First-principles data

Q: What does PET-MAD-S 1.6 (machine-learned potential) give for Ge3Pb4C3 [R3m]?
A: The unit cell volume (hexagonal axes, 30 atoms) is 657.4 Å³.